formula	symmetry	case	theory	empty surface states below conduction bottom [eV]	tensile surface stress averaged over directions [N/m]
wurtzite AlSb (21-30)	P63mc, No. 186	terminated by AlSb over AlSb	r2SCAN+rVV10	0.20	0.5